Fe3N2 in Pbcm / r2SCAN meta-GGA / energy above the ground-state hull 155 meV/atom / cohesion energy 4.69 eV per atom / density of states at the Fermi energy 0.27 per eV per atom / unrenormalised electronic heat capacity coefficient 3.20 mJ/(mol K²) / theoretical density 6.13 g cm⁻³
bulk PdAl / r2SCAN meta-GGA / relative volume of formation -6.68 % / enthalpy of formation -180.2 kJ/mol / E_hull (compound itself excluded from the hull) -19.4 kJ/mol / Young's modulus E 191 GPa / modulus of hydrostatic compression 165 GPa / G 73 GPa
Ra3Mn2IrO9 in R-3m / r2SCAN+U / energy above the ground-state hull 45 meV/atom / density of states at the Fermi energy 0.10 per eV per atom / unrenormalised electronic heat capacity coefficient 3.5 mJ/(mol K²) / theoretical density 8.63 g cm⁻³ / SOC-corrected formation energy -2.239 eV per atom
LaCr4Se8 in R-3m / r2SCAN meta-GGA / energy above the ground-state hull 48 meV/atom / cohesion energy 3.99 eV per atom / density of states at the Fermi energy 0.33 per eV per atom / unrenormalised electronic heat capacity coefficient 10.1 mJ/(mol K²) / theoretical density 5.10 g cm⁻³
FeNi9Pt2 in P4/mmm / r2SCAN meta-GGA / energy above the ground-state hull 12 meV/atom / cohesion energy 4.92 eV per atom / density of states at the Fermi energy 0.93 per eV per atom / unrenormalised electronic heat capacity coefficient 26.4 mJ/(mol K²) / theoretical density 11.68 g cm⁻³ / SOC-corrected formation energy -0.096 eV per atom
CuZnGaF6 in P-31c / r2SCAN meta-GGA / energy above the ground-state hull 118 meV/atom / cohesion energy 3.84 eV per atom / density of states at the Fermi energy 0.05 per eV per atom / unrenormalised electronic heat capacity coefficient 0.99 mJ/(mol K²) / theoretical density 4.83 g cm⁻³
columbite-(Mn) (MnNb2O6) / harmonic phonons (r2SCAN, with PBEsol+U's Born charges) / r2SCAN ratio of the top to the bottom of the first phonon gap (1 if gapless) 1 / DFT-r2SCAN zero point energy 68.1 meV/atom / lattice vibrational entropy (r2SCAN, T = 298 K) 166.5 J/(mol K) / harmonic phonon specific heat Cph at 298 K using the r2SCAN functional 170.1 J/(mol K)
LiAc2RhO6 in C2/m / r2SCAN meta-GGA / energy above the ground-state hull 0.0 meV/atom / cohesion energy 5.66 eV per atom / density of states at the Fermi energy 0.34 per eV per atom / unrenormalised electronic heat capacity coefficient 8.1 mJ/(mol K²) / theoretical density 8.78 g cm⁻³ / SOC-corrected formation energy -2.546 eV per atom
V3Al2C in P4_132 / PBEsol+DMFT at 600 K with a fixed double counting / spectral weight on magnetic ions normalised to the total at the poorer edge of the DMFT energy gap, assigned 0 if there is no gap or a broad band sets it 0.00 % / electronic heat capacity coefficient by DMFT 8.76 mJ/(mol K²)
Ti3Ga4 in I4/mmm / r2SCAN meta-GGA / energy above the ground-state hull 51 meV/atom / cohesion energy 4.09 eV per atom / density of states at the Fermi energy 0.70 per eV per atom / unrenormalised electronic heat capacity coefficient 11.48 mJ/(mol K²) / theoretical density 6.27 g cm⁻³
Ba6Te3SI2 in C2/m / r2SCAN+rVV10 / energy above the ground-state hull 25 meV/atom / cohesion energy 4.23 eV per atom / density of states at the Fermi energy 0.36 per eV per atom / unrenormalised electronic heat capacity coefficient 10.1 mJ/(mol K²) / theoretical density 5.10 g cm⁻³ / SOC-corrected formation energy -1.990 eV per atom
TiTaMoCo in F-43m / r2SCAN meta-GGA / energy above the ground-state hull 94 meV/atom / cohesion energy 5.96 eV per atom / density of states at the Fermi energy 0.36 per eV per atom / unrenormalised electronic heat capacity coefficient 3.44 mJ/(mol K²) / theoretical density 10.68 g cm⁻³ / SOC-corrected formation energy -0.212 eV per atom
ordered In0.5Al0.5P in Pmm2 / DFT (PBEsol) / frequency of the lowest Γ-point optical mode (negative values denote imaginary frequencies) 51.15 1/cm / average linear CTE at 300 K 2.841 ×10⁻⁶ K⁻¹ / mode-averaged Grüneisen parameter at T = 300 K 0.412 / Cp (300 K) 43.40 J/(mol K) / entropy at 298.15 K 55.20 J/(mol K)
V2MoRu in Fm-3m / DFT (PBEsol) / frequency of the lowest Γ-point optical mode (negative values denote imaginary frequencies) 200.1 1/cm / average linear CTE at 300 K 6.196 ×10⁻⁶ K⁻¹ / mode-averaged Grüneisen parameter at T = 300 K 1.738 / Cp (300 K) 93.28 J/(mol K) / entropy at 298.15 K 105.04 J/(mol K)
MoRu2Ni in P4/mmm / PBEsol+DMFT / Sommerfeld parameter γ 7.596 mJ/(mol K²)
CoSn2 in Fm-3m / PET-OMAD-S (machine-learned potential) / average linear CTE at 300 K 15.53 ×10⁻⁶ K⁻¹ / mode-averaged Grüneisen parameter at T = 300 K 2.263 / Cp (300 K) 73.92 J/(mol K) / entropy at 298.15 K 108.63 J/(mol K)